Calculated properties

Crystal & Space group & Theory & Result \\
\hline
ScRhGa & P-62m & DFT-r2SCAN & mean Bader basin volume (Sc) 10.8 Å³; mean Bader basin volume (Rh) 22.9 Å³; mean Bader basin volume (Ga) 16.6 Å³ \\
F1 In1 O4 W1 & C2/m & DFT-r2SCAN & mean Bader basin volume (In) 11.5 Å³; mean Bader basin volume (W) 11.9 Å³; mean Bader basin volume (O) 18.4 Å³; mean Bader basin volume (F) 16.6 Å³ \\
Sn1 Te1 Y2 & P4/mmm & r2SCAN+rVV10 & mean Bader basin volume (Y) 17.3 Å³; mean Bader basin volume (Sn) 42.7 Å³; mean Bader basin volume (Te) 40.5 Å³ \\
Cl1 I1 Zn1 & Cmmm & r2SCAN+rVV10 & mean Bader basin volume (Zn) 14.2 Å³; mean Bader basin volume (I) 47.1 Å³; mean Bader basin volume (Cl) 32.3 Å³ \\
P1 S1 Sm1 & Pnma & DFT-r2SCAN & mean Bader basin volume (Sm) 17.1 Å³; mean Bader basin volume (P) 21.6 Å³; mean Bader basin volume (S) 24.9 Å³ \\
Ag1 In12 Sr4 & Im-3m & DFT-r2SCAN & mean Bader basin volume (Sr) 20.1 Å³; mean Bader basin volume (Ag) 24.9 Å³; mean Bader basin volume (In) 30.3 Å³ \\
Sr2HgNpO6 & C2/m & DFT-r2SCAN & mean Bader basin volume (Sr) 17.5 Å³; mean Bader basin volume (Hg) 18.4 Å³; mean Bader basin volume (Np) 13.8 Å³; mean Bader basin volume (O) 14.6 Å³ \\
Nb6 Sn1 Ta1 & Pm-3 & DFT-r2SCAN & mean Bader basin volume (Ta) 19.9 Å³; mean Bader basin volume (Nb) 17.5 Å³; mean Bader basin volume (Sn) 23.0 Å³ \\
Mn4 Sc1 Si2 & P4_2/mnm & DFT-r2SCAN & mean Bader basin volume (Sc) 11.4 Å³; mean Bader basin volume (Mn) 13.1 Å³; mean Bader basin volume (Si) 19.2 Å³ \\
K2AuTaS4 & Fddd & r2SCAN+rVV10 & mean Bader basin volume (K) 21.9 Å³; mean Bader basin volume (Au) 25.4 Å³; mean Bader basin volume (Ta) 13.8 Å³; mean Bader basin volume (S) 32.5 Å³ \\
Cu1 F5 Sr1 & C2/c & DFT-r2SCAN & mean Bader basin volume (Sr) 16.8 Å³; mean Bader basin volume (Cu) 7.0 Å³; mean Bader basin volume (F) 16.2 Å³ \\
Ag5 Au1 Pd6 & C2/m & DFT-r2SCAN & mean Bader basin volume (Pd) 16.2 Å³; mean Bader basin volume (Ag) 15.4 Å³; mean Bader basin volume (Au) 17.9 Å³ \\
S4 Y3 & Cmmm & DFT-r2SCAN & mean Bader basin volume (Y) 14.7 Å³; mean Bader basin volume (S) 30.9 Å³ \\
Ag2 Nb4 O11 & Cc & DFT-r2SCAN & mean Bader basin volume (Ag) 19.0 Å³; mean Bader basin volume (Nb) 8.9 Å³; mean Bader basin volume (O) 12.2 Å³ \\
Mg1 O16 Ti8 & P1 & r2SCAN+U & mean Bader basin volume (Mg) 4.3 Å³; mean Bader basin volume (Ti) 7.2 Å³; mean Bader basin volume (O) 13.0 Å³ \\
Ca2 In1 O1 Y1 & P4/mmm & DFT-r2SCAN & mean Bader basin volume (Ca) 14.3 Å³; mean Bader basin volume (Y) 18.8 Å³; mean Bader basin volume (In) 49.0 Å³; mean Bader basin volume (O) 15.1 Å³ \\